Computed values

1. Cu2ReCl6 in P-1: r²SCAN+rVV10 theoretical density 4.65 g/cm^3, cohesion energy 3.48 eV per atom
2. WTiMo2C4 in Pmm2: PBEsol min. optical phonon freq. at Γ (imag. as negative) 131.5 cm⁻¹
3. Rb4P21I in Cmcm: r²SCAN + spin-orbit coupling SOC-induced valence-band spin splitting 0.00 meV, VB spin-splitting coefficient α 0.00 eV Å, spin splitting of the conduction band 0.00 meV, linear spin-splitting coefficient of the conduction band 0.00 eV Å
4. La5Bi4As in I4/mmm: r²SCAN+rVV10 perceptual lightness L* 67, CIE a* -1, b* value -1, chroma C* 2
5. LaRhAl4 in Pmma: r²SCAN ε″ (interband, 0.5 eV) 20, ε″ (interband, 0.75 eV) 22, ε″ (interband, 1 eV) 26, ε″ (interband, 1.25 eV) 34, ε″ (interband, 1.5 eV) 37, ε″ (interband, 2 eV) 29
6. In5Al3P7Sb in Pm, As substituting for P (site 7 of 7), 1 in 14: DSH calculated widest band gap in the vicinity of the Fermi level 1.406 eV, calculated energy separation between the highest filled and lowest empty states 1.406 eV
7. WS2 in P-6m2, electrons: r²SCAN + spin-orbit coupling (remark: The undoped crystal's own electrons and holes change the coefficient by 10 μV/K or more up to 10¹⁸ per cm³ at 900 K, and the second set's often at heavier doping and lower temperature too. Those values hang on the gap, and on giving electrons and holes the same relaxation time. r2SCAN usually makes a gap too narrow. HSE06 gives these bands a gap of 1.59 eV) absolute Seebeck coefficient S(T = 300 K) at doping level N = 1e+18 cm⁻³ -564 uV/K, absolute Seebeck coefficient S(T = 300 K) at doping level N = 1e+19 cm⁻³ -369 uV/K, absolute Seebeck coefficient S(T = 300 K) at doping level N = 1e+20 cm⁻³ -192 uV/K, absolute Seebeck coefficient S(T = 300 K) at doping level N = 1e+21 cm⁻³ -78 uV/K
8. La8Sb3Te4S in R-3m: r²SCAN+rVV10 ε″ (interband, 0.5 eV) 27, ε″ (interband, 0.75 eV) 7.5, ε″ (interband, 1 eV) 2.9, ε″ (interband, 1.25 eV) 1.7, ε″ (interband, 1.5 eV) 1.7, ε″ (interband, 2 eV) 4.3
9. amorphous SiO2/largely crystalline HfO2 with a mixed oxide layer of 50% Ag and 50% Ge: r²SCAN with HSE06's opening (remark: a learned potential made the glass) calculated Eg(slab) 3.629 eV
10. LaPt6B2 in P6/mmm: r²SCAN unscreened free-electron (Drude) plasma energy 5.21 eV, absorptance averaged over the solar spectrum in the opaque limit 44 %, T_vis of a 10 nm film 22 %, average interband ε₂ between 800 and 2500 nm 19
11. Ba2ZrTaO6 in Fm-3m: PBEsol E_form -3.23 eV per atom
12. HgZn3STe3(010) slab in Amm2, 12.7 Å film: r²SCAN surface ionization energy 5.40 eV
13. Rh2FeGa in Fm-3m, double counting: fixed, bands: r2scan, kelvin: 600: r²SCAN+DMFT at 600 K with a fixed double counting magnetic-ion contribution to the states at the poorer edge of the DMFT gap (0 if there is no gap or a wide band sets it) 0.00 %
14. Ba4Sb6O19 in I23: r²SCAN shifted to the HSE06 gap n∞ 1.86, ε∞ 3.47, RI at 589 nm 1.89, Abbe number Vd 37, direct absorption onset at α = 1 μm⁻¹ 4.31 eV, calculated absorption edge offset above Eg 1.53 eV
15. Sr2LaPtO6 in Fm-3m: r²SCAN site-projected magnetic moment of Pt 0.37 Bohr magnetons, site-projected magnetic moment of O 0.08 Bohr magnetons
16. Ti4GaC2P in P-6m2: r²SCAN ωp 3.96 eV, rms electron group velocity at EF 3.91 ×10⁵ m/s, interconnect figure of merit ρλ 12.8 ×10⁻¹⁶ Ω m², smallest intraband plasma frequency 2.66 eV, max. plasma freq. 4.48 eV, resistivity–mean free path product along the best axis 10.3 ×10⁻¹⁶ Ω m²
17. La2Au2Zn15 in R-3m: r²SCAN average QTAIM charge of La 1.44 e, average QTAIM charge of Au -0.84 e, average QTAIM charge of Zn -0.08 e
18. Sr3Ni2Zn4 in C2/m: r²SCAN perceptual lightness L* 82, CIE a* 0.00, b* value 2, chroma C* 2
19. Li3AgZn(112) slab in P21/m: r²SCAN specific surface energy 0.75 J/m^2
20. stillwellite-type strontium borophosphate, at 300 K: r²SCAN a-axis lattice thermal conductivity 0.95 W/m-K, lattice thermal conductivity along the b axis 0.95 W/m-K, lattice thermal conductivity κl in the c direction 3.4 W/m-K
21. Sc3RhB2 in Cm: r²SCAN (remark: the magnetic order is undecided) largest atomic magnetic moment 0.67 Bohr magnetons, magnetisation μ0M 0.09 T, absolute value of the spin polarization at EF 8 %, energy of the lowest non-ferromagnetic order relative to the ferromagnetic state 0.0 meV per magnetic atom
22. SnNbF6 in P-1: HSE06+D3 (remark: the magnetic order is undecided) net spin moment 0.12 μB per atom
23. melt-quenched amorphous lanthanum-aluminum-oxygen (20 at.% La, 20 at.% Al and 60 at.% O), Sb incorporated on the Al site (SbAl), mean over sites: HSE06 (remark: this method missed its lab check; a learned potential made the glass) unrelaxed charge transition level from E_VBM, +2 → +1 in the +2 geometry 4.63 eV, E_CBM − ε_vert(+2→+1) 0.62 eV, unrelaxed charge transition level from E_VBM, +1 → +2 in the +1 geometry 0.81 eV, E_CBM − ε_vert(+1→+2) 4.46 eV, unrelaxed charge transition level from E_VBM, +1 → 0 in the +1 geometry 3.73 eV, E_CBM − ε_vert(+1→0) 1.53 eV
24. ZnScRhO4 in Imma, electrons: HSE06 + spin-orbit coupling peak relaxation-time-normalized power factor at room temperature 8.8 ×10¹⁰ W/(m K² s), peak relaxation-time-normalized power factor at 600 K 26 ×10¹⁰ W/(m K² s), peak relaxation-time-normalized power factor at 900 K 46 ×10¹⁰ W/(m K² s)